With r2SCAN+rVV10 with HSE06 band edges, we obtain for the calcium hydride (100) [Pnma]/copper indium diselenide (110) [I-42d] interface a band offset VBM(CaH2) − VBM(CuInSe2) of -1.20 eV and a band offset CBM(CaH2) − CBM(CuInSe2) of 2.18 eV.
With r2SCAN+rVV10 with HSE06 band edges, we obtain for the silicon(110) [Fd-3m]/beryllium fluoride (10-11) [P3121] interface a band offset VBM(Si) − VBM(BeF2) of 6.73 eV and a band offset CBM(Si) − CBM(BeF2) of -3.22 eV.
Experiment gives the interface of Si with Si0.5Ge0.5 a valence band offset of 360 meV (Si0.5Ge0.5's edge is the higher, film, strained, on unstrained Si (y = 0), error 60 meV, in situ x-ray photoemission) and a conduction band offset of 60 meV (in size, film, 298 K, superlattice layers thicker than critical thickness, approximate, I-V transport). Calculations on the silicon(110) [Fd-3m]/SiGe(110) [F-43m] interface with r2SCAN+rVV10 with HSE06 band edges yield a band offset VBM(Si) − VBM(SiGe) of -0.484 eV and a band offset CBM(Si) − CBM(SiGe) of -0.377 eV.
Calculations on the ruthenium monosilicide (110) [P213]/gallium phosphide (110) [F-43m] interface with r2SCAN+rVV10 with HSE06 band edges yield a band offset VBM(RuSi) − VBM(GaP) of 0.979 eV and a band offset CBM(RuSi) − CBM(GaP) of -0.537 eV.
With r2SCAN+rVV10 with HSE06 band edges, we obtain for the tantalum oxynitride (100) [P21/c]/silica(10-10) [P3221] interface a band offset VBM(TaON) − VBM(SiO2) of 2.09 eV and a band offset CBM(TaON) − CBM(SiO2) of -2.70 eV.
With r2SCAN+rVV10 with HSE06 band edges, we obtain for I-42m Ag2ZnSnS4(001) on F-43m BN(100) a band offset VBM(Ag2ZnSnS4) − VBM(BN) of 0.403 eV and a band offset CBM(Ag2ZnSnS4) − CBM(BN) of -4.06 eV.
Calculations on Pn-3m Cu2O(111) on P-3m1 Mg3Nb6O11(0001) with r2SCAN+rVV10 with HSE06 band edges yield a band offset VBM(Cu2O) − VBM(Mg3Nb6O11) of -0.82 eV and a band offset CBM(Cu2O) − CBM(Mg3Nb6O11) of -0.05 eV.
With r2SCAN+rVV10 with HSE06 band edges, we obtain for the gallium antimonide (111)A [F-43m]/magnesium stannide (111) [Fm-3m] interface, coincidence cell 2 a band offset VBM(GaSb) − VBM(Mg2Sn) of -0.148 eV and a band offset CBM(GaSb) − CBM(Mg2Sn) of 0.425 eV.
Calculations on the strontium molybdate (001) [I41/a]/strontium peroxide (001) [I4/mmm] interface with r2SCAN+rVV10 with HSE06 band edges yield a band offset VBM(SrMoO4) − VBM(SrO2) of -1.85 eV and a band offset CBM(SrMoO4) − CBM(SrO2) of -1.38 eV.
With r2SCAN+rVV10 with HSE06 band edges, we obtain for the RuAl2(111) [Fddd]/calcium hydride (011) [Pnma] interface a band offset VBM(RuAl2) − VBM(CaH2) of 3.28 eV and a band offset CBM(RuAl2) − CBM(CaH2) of -0.256 eV.
Calculations on the InGaO3(0001) [P63/mmc]/zinc hexafluorostannate (01-12) [R-3] interface with r2SCAN+rVV10 with HSE06 band edges yield a band offset VBM(InGaO3) − VBM(ZnSnF6) of 2.17 eV and a band offset CBM(InGaO3) − CBM(ZnSnF6) of -0.86 eV.
Calculations on the SrCaGe(100) [Pnma]/magnesium oxide (100) [Fm-3m] interface with r2SCAN+rVV10 with HSE06 band edges yield a band offset VBM(SrCaGe) − VBM(MgO) of 4.56 eV and a band offset CBM(SrCaGe) − CBM(MgO) of -1.28 eV.
Calculations on the copper(I) chloride (110) [F-43m]/cobalt(II) fluoride (100) [P42/mnm] interface with r2SCAN+rVV10 with HSE06 band edges yield a band offset VBM(CuCl) − VBM(CoF2) of 1.95 eV and a band offset CBM(CuCl) − CBM(CoF2) of -0.66 eV.
Calculations on the sodium bromide (110) [Fm-3m]/alumina(0001) [R-3c] interface with r2SCAN+rVV10 with HSE06 band edges yield a band offset VBM(NaBr) − VBM(Al2O3) of 1.02 eV and a band offset CBM(NaBr) − CBM(Al2O3) of -1.84 eV.
With r2SCAN+rVV10 with HSE06 band edges, we obtain for the cadmium fluoride (110) [Fm-3m]/lanthanum hafnate (110) [Fd-3m] interface a band offset VBM(CdF2) − VBM(La2Hf2O7) of -1.64 eV and a band offset CBM(CdF2) − CBM(La2Hf2O7) of -2.32 eV.
Calculations on Pnma LaFeO3(100) on Pm-3m SrTiO3(110) with r2SCAN+rVV10 with HSE06 band edges yield a band offset VBM(LaFeO3) − VBM(SrTiO3) of 0.65 eV and a band offset CBM(LaFeO3) − CBM(SrTiO3) of 0.97 eV.
Calculations on the 6H silicon carbide (10-10)/Ba2ZnN2(001) [I4/mmm] interface with r2SCAN+rVV10 with HSE06 band edges yield a band offset VBM(SiC) − VBM(Ba2ZnN2) of -0.67 eV and a band offset CBM(SiC) − CBM(Ba2ZnN2) of 1.06 eV.
Calculations on the rubidium oxide (100) [Fm-3m]/scandium tantalate (11-1) [P2/c] interface with r2SCAN+rVV10 with HSE06 band edges yield a band offset VBM(Rb2O) − VBM(ScTaO4) of 4.73 eV and a band offset CBM(Rb2O) − CBM(ScTaO4) of 1.69 eV.
Calculations on the zinc phosphide (101) [P42/nmc]/yttrium fluorosulfide (0001) [P63/mmc] interface with r2SCAN+rVV10 with HSE06 band edges yield a band offset VBM(Zn3P2) − VBM(YSF) of 2.13 eV and a band offset CBM(Zn3P2) − CBM(YSF) of -0.24 eV.
With r2SCAN+rVV10 with HSE06 band edges, we obtain for the IGZO(11-20) [R3m]/ZnPdF6(01-12) [R-3] interface a band offset VBM(InGaZnO4) − VBM(ZnPdF6) of 2.49 eV and a band offset CBM(InGaZnO4) − CBM(ZnPdF6) of 1.57 eV.
With r2SCAN+rVV10 with HSE06 band edges, we obtain for the Ba3TiS5(001) [I4/mcm]/magnesium germanium arsenide (001) [I-42d] interface a band offset VBM(Ba3TiS5) − VBM(MgGeAs2) of -0.03 eV and a band offset CBM(Ba3TiS5) − CBM(MgGeAs2) of 0.66 eV.
Experiment gives the interface of Si with CdTe a valence band offset of 0.75 eV (Si's edge is the higher, Si overlayer on f substrate, photoemission) and a conduction band offset of 0.42 eV (Si's edge is the higher, amorphous Si on cleaved CdTe, photoemission). With r2SCAN+rVV10 with HSE06 band edges, we obtain for F-43m CdTe(110) on Fd-3m Si(100), fit 2 a band offset VBM(CdTe) − VBM(Si) of -0.662 eV and a band offset CBM(CdTe) − CBM(Si) of -0.487 eV.
With r2SCAN+rVV10 with HSE06 band edges, we obtain for the zirconia(100) [Pca21]/magnesium silicon nitride (010) [Pna21] interface a band offset VBM(ZrO2) − VBM(MgSiN2) of -0.96 eV and a band offset CBM(ZrO2) − CBM(MgSiN2) of -1.05 eV.
Calculations on the Sr3Sn2O7(100) [Cmcm]/indium phosphide (100) [F-43m] interface with r2SCAN+rVV10 with HSE06 band edges yield a band offset VBM(Sr3Sn2O7) − VBM(InP) of -2.25 eV and a band offset CBM(Sr3Sn2O7) − CBM(InP) of 0.497 eV.